Within harmonic phonons (r²SCAN, with PBEsol's Born charges), Li3O2 in P63/mmc (element: O) is found to have a r2SCAN ZPE of 72.5 meV atom⁻¹, a harmonic vibrational entropy at 298 K from r2SCAN of 76.0 J/(mol K), an isochoric heat capacity at 298 K from r2SCAN harmonic lattice dynamics of 92.0 J/(mol K), a r2SCAN O-projected mean phonon frequency ⟨ω⟩ of 330 cm^-1 and a mean force constant of O (r2SCAN) of 120 N/m. Within r²SCAN, quasi-harmonic to first order, at constant pressure, with the electrons' part, if any, keithconnite (Pd20Te7) is found to have a r2SCAN isobaric heat capacity at room temperature of 680 J/(mol K). Within r2SCAN, CuTh2(PO4)3 in C2/c is found to have a vibrational entropy at 50 K of 34 J/(mol K), a vibrational entropy at 100 K of 106 J/(mol K), a vibrational entropy at 200 K of 239 J/(mol K), a vibrational entropy at 298 K of 349 J/(mol K), a vibrational entropy at 600 K of 594 J/(mol K) and a vibrational entropy at 1000 K of 803 J/(mol K). Within r2SCAN, hexagonal Cd3Rh2Mg3 in P-62m, hexagonal is found to have an E_hull of 22 meV atom⁻¹, a cohesive energy E_c of 2.70 eV per atom, a N(E_F) of 0.39 per eV per atom, an unenhanced Sommerfeld coefficient γ of 7.28 mJ/(mol K²) and a calculated density of 7.05 g/cc. Within PBEsol, orthorhombic SiCO4 in C2221, orthorhombic is found to have a mean high-frequency relative permittivity of 2.780, a directionally averaged linear coefficient of thermal expansion (CTE) at room temperature of 8.827 ppm/K, a mode-averaged Grüneisen parameter at room temperature of 0.645, a C_p(300 K) of 80.22 J/(mol K), an entropy (298.15 K) of 68.64 J/(mol K) and a zero-frequency electronic refractive index (directional average) of 1.667. Within PBEsol+DMFT, the trigonal AgCoRu2(11-20) surface in P3m1, trigonal (4.0 Å thick) is found to have a γ of 77.16 mJ/(mol K²). Within PBEsol+DMFT, cubic SnTi3C in Pm-3m, cubic is found to have a γ of 12.980 mJ/(mol K²). Within r²SCAN+rVV10, amorphous Si94Zr6 oxide (remark: a learned potential made the glass) is found to have a vibrational entropy (300 K) of 1.73 k_B per atom and a phonon zero-point energy of 103 meV atom⁻¹. monoclinic Au2NiZnO6 in C2/c, monoclinic was studied in r²SCAN+U, where its E_hull equals 163 meV atom⁻¹, its N(E_F) equals 0.40 per eV per atom, its unenhanced Sommerfeld coefficient γ equals 9.4 mJ/(mol K²), its calculated density equals 8.80 g/cc and its SOC-corrected formation energy equals -0.596 eV per atom. Within PET-MAD, harmonic, on a structure that the potential relaxed and DFT didn't, monoclinic YGe3N5 in P21/c, monoclinic is found to have a first phononic band gap edge ratio from a machine-learned interatomic potential (upper/lower, 1 when there is no gap) of 1.03, a ZPE (MLIP) of 80.0 meV atom⁻¹ and a vibrational contribution to the entropy at T = 298 K (ML potential) of 153.0 J/(mol K). Within r2SCAN, orthorhombic Au5MgSr12 in Immm, orthorhombic is found to have an E_hull of 44 meV atom⁻¹, a cohesive energy E_c of 2.71 eV per atom, a N(E_F) of 0.82 per eV per atom, an unenhanced Sommerfeld coefficient γ of 34.9 mJ/(mol K²), a calculated density of 5.03 g/cc and a SOC-corrected formation energy of -0.467 eV per atom. Within PBEsol+DMFT, VFeIrPt in Pmmm is found to have a γ of 13.156 mJ/(mol K²). rhombohedral Al2Au4ScY in R-3m, rhombohedral was studied in r2SCAN, where its E_hull equals 71 meV atom⁻¹, its cohesive energy E_c equals 4.38 eV per atom, its N(E_F) equals 0.37 per eV per atom, its unenhanced Sommerfeld coefficient γ equals 7.04 mJ/(mol K²), its calculated density equals 10.78 g/cc and its SOC-corrected formation energy equals -0.771 eV per atom. Within r²SCAN+U, tetragonal NiZnGeO4 in P4122, tetragonal is found to have a C_V at 50 K of 12.6 J/(mol K), a C_V at 100 K of 44.1 J/(mol K), a C_V at 200 K of 98.7 J/(mol K), a C_V at 298 K of 129.5 J/(mol K), a C_V at 600 K of 160.3 J/(mol K) and a C_V at 1000 K of 169.4 J/(mol K). Within r2SCAN, orthorhombic RuNiMg2Ge2 in Ibam, orthorhombic is found to have an E_hull of 8 meV atom⁻¹, a cohesive energy E_c of 4.05 eV per atom, a N(E_F) of 0.38 per eV per atom, an unenhanced Sommerfeld coefficient γ of 5.46 mJ/(mol K²) and a calculated density of 5.96 g/cc. Within r2SCAN, tetragonal Rh5TiSc2Si2 in P4/mbm, tetragonal is found to have an E_hull of 26 meV atom⁻¹, a cohesive energy E_c of 5.95 eV per atom, a N(E_F) of 0.40 per eV per atom, an unenhanced Sommerfeld coefficient γ of 9.5 mJ/(mol K²) and a calculated density of 7.77 g/cc. orthorhombic Pb3O4BF in Pbcm, orthorhombic was studied in r²SCAN+rVV10, where its vibrational entropy at 50 K equals 47.7 J/(mol K), its vibrational entropy at 100 K equals 109.8 J/(mol K), its vibrational entropy at 200 K equals 202.5 J/(mol K), its vibrational entropy at 298 K equals 269.1 J/(mol K), its vibrational entropy at 600 K equals 403.2 J/(mol K) and its vibrational entropy at 1000 K equals 511.2 J/(mol K). Within r2SCAN, Hf2TiNi2Pt2As4 in Pm is found to have an E_hull of 72 meV atom⁻¹, a cohesive energy E_c of 5.32 eV per atom, a N(E_F) of 0.25 per eV per atom, an unenhanced Sommerfeld coefficient γ of 6.5 mJ/(mol K²), a calculated density of 11.1 g/cc and a SOC-corrected formation energy of -0.804 eV per atom. Within r2SCAN, tetragonal VHfSb in I4/mmm, tetragonal is found to have an E_hull of 12 meV atom⁻¹, a cohesive energy E_c of 4.95 eV per atom, a N(E_F) of 0.49 per eV per atom, an unenhanced Sommerfeld coefficient γ of 3.48 mJ/(mol K²), a calculated density of 10.06 g/cc and a SOC-corrected formation energy of -0.427 eV per atom. orthorhombic In2Ga2P3Bi in Cmm2, orthorhombic was studied in PBEsol, where its lowest ω_opt(Γ) (< 0 if imaginary) equals 43.74 cm^-1, its directionally averaged linear coefficient of thermal expansion (CTE) at room temperature equals 4.919 ppm/K, its mode-averaged Grüneisen parameter at room temperature equals 0.598, its C_p(300 K) equals 184.56 J/(mol K) and its entropy (298.15 K) equals 278.48 J/(mol K). Ca2SnS4 in Pnma was studied in r²SCAN+rVV10, where its vibrational entropy at 50 K equals 23.1 J/(mol K), its vibrational entropy at 100 K equals 69.3 J/(mol K), its vibrational entropy at 200 K equals 154.0 J/(mol K), its vibrational entropy at 298 K equals 214.9 J/(mol K), its vibrational entropy at 600 K equals 330.4 J/(mol K) and its vibrational entropy at 1000 K equals 418.6 J/(mol K). Within r2SCAN, β-calcium tetraborate (CaB4O7) is found to have a vibrational entropy at 50 K of 4 J/(mol K), a vibrational entropy at 100 K of 19 J/(mol K), a vibrational entropy at 200 K of 65 J/(mol K), a vibrational entropy at 298 K of 114 J/(mol K), a vibrational entropy at 600 K of 252 J/(mol K) and a vibrational entropy at 1000 K of 384 J/(mol K). Experimentally, CaB4O7 (P21/c) has a standard entropy of 32.2 cal/(mol K) (298 K, crystalline). Within PBEsol+DMFT at 600 K with a fixed double counting, ScFeSi in P-62m (double counting: fixed, bands: pbesol, kelvin: 600) is found to have a magnetic-ion character at the poorer band edge in DMFT, set to 0 if gapless or if a wide band determines the gap of 0.00 % and an electronic heat capacity coefficient by DMFT of 27.9 mJ/(mol K²). Within r²SCAN+rVV10, rhombohedral NpSrAs2 in R-3m, rhombohedral is found to have an E_hull of 0.0 meV atom⁻¹, a cohesive energy E_c of 4.59 eV per atom, a N(E_F) of 0.32 per eV per atom, an unenhanced Sommerfeld coefficient γ of 3.00 mJ/(mol K²), a calculated density of 7.09 g/cc and a SOC-corrected formation energy of -1.332 eV per atom. orthorhombic PtRhMoW in Pmmm, orthorhombic was studied in r2SCAN, where its E_hull equals 41 meV atom⁻¹, its cohesive energy E_c equals 6.41 eV per atom, its N(E_F) equals 0.62 per eV per atom, its unenhanced Sommerfeld coefficient γ equals 5.84 mJ/(mol K²), its calculated density equals 16.14 g/cc and its SOC-corrected formation energy equals -0.226 eV per atom. tetragonal AgEuSeF in P4/nmm, tetragonal was studied in r2SCAN, where its E_hull equals 16 meV atom⁻¹, its cohesive energy E_c equals 4.32 eV per atom, its N(E_F) equals 0.24 per eV per atom, its unenhanced Sommerfeld coefficient γ equals 2.24 mJ/(mol K²) and its calculated density equals 7.53 g/cc. Within r²SCAN+rVV10, RbAg2HfBr8 in P-1 is found to have an E_hull of 50 meV atom⁻¹, a cohesive energy E_c of 3.27 eV per atom, a N(E_F) of 0.19 per eV per atom, an unenhanced Sommerfeld coefficient γ of 5.4 mJ/(mol K²), a calculated density of 4.99 g/cc and a SOC-corrected formation energy of -1.127 eV per atom. Within r2SCAN, La3SnC in P-1 is found to have an E_hull of 64 meV atom⁻¹, a cohesive energy E_c of 5.09 eV per atom, a N(E_F) of 0.66 per eV per atom, an unenhanced Sommerfeld coefficient γ of 7.70 mJ/(mol K²), a calculated density of 6.29 g/cc and a SOC-corrected formation energy of -0.553 eV per atom. perovskite RuYO3 (biaxially strained by +0.8% in the (010) plane) was studied in PBEsol+DMFT, where its γ equals 50.25 mJ/(mol K²). Within r²SCAN+rVV10, triclinic Cu2TlK2Cl6 in P-1, triclinic is found to have an E_hull of 47 meV atom⁻¹, a cohesive energy E_c of 3.21 eV per atom, a N(E_F) of 0.43 per eV per atom, an unenhanced Sommerfeld coefficient γ of 11.0 mJ/(mol K²), a calculated density of 3.45 g/cc and a SOC-corrected formation energy of -1.343 eV per atom. Within PBEsol, orthorhombic chromium monoboride (CrB) in Cmcm, orthorhombic is found to have a lowest ω_opt(Γ) (< 0 if imaginary) of 284.7 cm^-1, a directionally averaged linear coefficient of thermal expansion (CTE) at room temperature of 5.493 ppm/K, a mode-averaged Grüneisen parameter at room temperature of 1.512, a C_p(300 K) of 34.50 J/(mol K) and an entropy (298.15 K) of 26.36 J/(mol K). Measurements on it find a linear thermal expansion coefficient of 12.3 10⁻⁶/K (300 to 1300 K), a heat capacity of 8.561 cal/(mol K) (298 K) and a standard entropy of 24.1 J/(mol K) (298 K). Within PBEsol+DMFT, tetragonal Ga6Ni2Co3Rh in I4/mmm, tetragonal (biaxially strained by +3% in the (110) plane) is found to have a γ of 30.28 mJ/(mol K²).